## L10 NiCu [P4/mmm], dilute Mn solute
r2SCAN meta-GGA results
remark: it replaces Cu
solution energy at the solubility limit: 0.03 eV
ΔV: 2.2 Å³ per solute atom
solute magnetic moment: 3.5 μB

## CaTi₄O₈ [P1̄, #2]
r2SCAN+U+rVV10 results
atomic volume: 13.1 Å^3/atom